Computed values

Task: estimate the DFT-LDA result for Ba2CrNbS4O2 (I4/mmm) (remark: not the ground state; doubtful: it includes the strain energy of another functional's geometry).
Answer: enthalpy of mixing ΔH_mix from the Fm-3m end members Ba2CrNbO6 and Ba2CrNbS6 74.82 meV atom⁻¹

Task: estimate the DFT (r2SCAN) result for TbMn2Si2 (I4/mmm).
Answer: αV/3 at room temperature 11.9 ppm/°C, average linear CTE (300–1000 K) 12.6 ppm/°C, fully quasi-harmonic thermal expansion coefficient at room temperature 12.4 ppm/°C, electronic contribution to the thermal expansion coefficient -0.2 ppm/°C, mode-averaged Grüneisen parameter ⟨γ⟩ at room temperature 1.32 and thermal pressure coefficient at room temperature 3.0 MPa/K

Experiment gives Ge (Fd-3m) a C44 of 67.1 GPa (single crystal, 298 K).
Task: estimate the PBE0 result for diamond-cubic Ge (Fd-3m).
Answer: second-order elastic constant C33 130 GPa, second-order elastic constant C44 69.7 GPa and second-order elastic constant C66 69.7 GPa

Q: What does r2SCAN with HSE06 band edges give for a substitutional Zn impurity at the Cu site in LiCuCO3 (P21/c)?
A: The (+/0) level relative to the valence band maximum is 1.73 eV, the (+/0) level's depth below the conduction band minimum is 1.83 eV, the (0/−) level relative to the valence band maximum is 2.04 eV and the (0/−) level's depth below the conduction band minimum is 1.53 eV.

Q: What does PET-OMat-S (machine-learned potential) give for TiAgCuSn (F-43m)?
A: The lowest zone-centre optic mode frequency (negative when imaginary) is 108.1 cm-1.

Task: estimate the DFT (r2SCAN) result for a MgB(11-20) slab (R-3m) (7.8 Å slab).
Answer: average nearest-neighbor distance 2.041 Å, height difference between the highest and lowest nuclei in the film 6.551 Å and minimum interatomic distance 1.593 Å

Task: estimate the DFT (r2SCAN) result for Cu3Ag (R-3m).
Answer: unscreened plasma energy of the conduction electrons 8.86 eV, lowest principal unscreened plasma frequency 8.73 eV, plasmonic quality factor −ε1/ε2 at 633 nm 1.7, solar absorptivity of the opaque material 19 %, VLT (10 nm film) 44 % and hyperbolic bandwidth 0.00 eV

Task: estimate the r2SCAN+rVV10 result for Ti3SSe5 (Cm) (remark: doubtful: it includes the strain energy of another functional's geometry).
Answer: enthalpy of formation -1.35 eV/atom